Calculated properties

crystal & space group & system & functional & remark & result & experiment \\
\hline
orthorhombic CuNa₂P & Cmcm, #63 & +2.4% strain applied along the [100] axis & GGA-PBEsol & - & harmonic mean of the directional hole effective masses 0.577 m_e; E_strained − E_unstrained 2.359 meV/atom; σ (uniaxial, tension positive) 1.662 GPa & - \\
monoclinic BaTi₂O₅ (BT2) & C2, #5 & biaxial ε∥ = -2.4%, (100) plane & GGA-PBEsol & - & harmonic mean of the directional hole effective masses 2.241 m_e; E_strained − E_unstrained 11.76 meV/atom; direction-averaged in-plane stress σip (positive for tension) -6.431 GPa & - \\
rhombohedral N₂NaSb & R3̄m, #166 & - & GGA-PBEsol & - & harmonic mean of the directional hole effective masses 1.736 m_e; Voigt–Reuss–Hill shear modulus 74.14 GPa; E_Hill 181.0 GPa; C11 304.5 GPa; C12 72.49 GPa & - \\
antifluorite Na2S & Fm-3m & at 2 GPa & GGA-PBE & doubtful & harmonic mean of the directional hole effective masses 0.987 m_e & - \\
delafossite ScCuO2 & R-3m & +3% biaxial strain in the (10-10) plane & DFT-LDA & doubtful & harmonic mean of the directional hole effective masses 0.926 m_e & - \\
tetragonal BeLiSb & P4/nmm, #129 & - & GGA-PBEsol & - & harmonic mean of the directional hole effective masses 0.222 m_e; Voigt–Reuss–Hill shear modulus 23.02 GPa; E_Hill 58.51 GPa; C11 121.5 GPa; C12 7.76 GPa & - \\
rhombohedral Al₃GaO₆ & R3, #146 & ε_biax = +2.4% in the (0001) plane, all other strains zero & PBE+D3 & - & harmonic mean of the directional hole effective masses 1.888 m_e & - \\
rock-salt caesium chloride & Fm3̄m, #225 & - & PW91 & doubtful & harmonic mean of the directional hole effective masses 1.850 m_e & - \\
CaO (calcia) & - & at p = 8 GPa & DFT-LDA & - & harmonic mean of the directional hole effective masses 0.779 m_e; Voigt–Reuss–Hill shear modulus 99.18 GPa; E_Hill 247.7 GPa; C11 342.4 GPa; C12 75.33 GPa & CaO (Fm-3m) at ambient pressure: shear modulus = 81 GPa, Young's modulus = 181 GPa (polycrystal, 273 K), C11 = 220.5 GPa (single crystal, 300 K, resonant ultrasound spectroscopy), C12 = 60 GPa \\
LiF & Fm-3m & - & GGA-PBE & doubtful & harmonic mean of the directional hole effective masses 2.415 m_e & - \\
NaMgAs & P4/nmm & - & GGA-PBEsol & doubtful & harmonic mean of the directional hole effective masses 0.254 m_e & - \\
cubic boron monoarsenide & - & biaxial ε∥ = +1.6%, (111) plane & optB88-vdW & - & harmonic mean of the directional hole effective masses 0.236 m_e; E_strained − E_unstrained 7.312 meV/atom; direction-averaged in-plane stress σip (positive for tension) 5.069 GPa & - \\
zinc-blende boron monophosphide & - & - & PBE+D3(BJ) & - & harmonic mean of the directional hole effective masses 0.283 m_e & - \\
rock-salt calcium monoselenide & - & - & GLLB-SC & - & harmonic mean of the directional hole effective masses 0.476 m_e & - \\
6H-carborundum & P6₃mc, #186 & - & r²SCAN & - & harmonic mean of the directional hole effective masses 0.602 m_e & hole mass = 1 m_e (6H, p-type, Hall measurements) \\
orthorhombic Al₂GaN₄Y & Pmm2, #25 & - & r²SCAN & doubtful & harmonic mean of the directional hole effective masses 0.490 m_e & - \\
tetragonal PbS₂Zn & P4̄m2, #115 & using the CdZnS₂ cell parameters & SCAN & - & harmonic mean of the directional hole effective masses 0.419 m_e & - \\
tetragonal BaSrTi₂O₆ (BST 50/50) & P4/mmm, #123 & - & GGA-PBEsol & doubtful & harmonic mean of the directional hole effective masses 1.149 m_e & - \\
AlB2N3 & R32 & at 1 GPa & rVV10 & - & harmonic mean of the directional hole effective masses 0.930 m_e & - \\
trigonal H₂HfO₆Sb₂ & P3̄m1, #164 & - & PBE+D3(BJ) & - & harmonic mean of the directional hole effective masses 2.474 m_e & - \\
hexagonal GeSi & P6̄m2, #187 & biaxial ε∥ = +1.2%, (0001) plane & GGA-PBEsol & doubtful: the gap is so narrow that the bands may be inverted & harmonic mean of the directional hole effective masses 0.159 m_e & - \\
tetragonal Al₂AsP & P4̄m2, #115 & - & r²SCAN & - & harmonic mean of the directional hole effective masses 0.312 m_e & - \\
antifluorite dilithium selenide & - & [001] axis strained by +1.6%, remaining dimensions unchanged & GGA-PBEsol & - & harmonic mean of the directional hole effective masses 0.563 m_e; E_strained − E_unstrained 0.916 meV/atom; σ (uniaxial, tension positive) 1.073 GPa & - \\
zircon-type hafnium orthosilicate & - & at p = 3 GPa & GLLB-SC & doubtful & harmonic mean of the directional hole effective masses 2.754 m_e & - \\